First-principles data

Crystal, Space group, Functional, Remark, Result
barium technetium oxide Ba3TcO6, #12, MACE-MPA-0 (machine-learned potential), -, unit-cell volume (20 atoms) 348.1 Å³; volume per atom 17.40 Å³
Sc2HfSe4, Pm, r2SCAN+rVV10, -, unit-cell volume 308.7 Å³; number of atoms in the cell 14; volume per atom 22.05 Å³
KCu2NbS4, Ama2, r²SCAN, -, unit-cell volume 753.6 Å³; number of atoms in the cell 32
bismuth selenide Bi2Se, #164, GFN1-xTB (tight binding), doubtful: it relaxed to a cell whose proportions differ from the given one's by over 8%, unit-cell volume (Z = 4) 341.7 Å³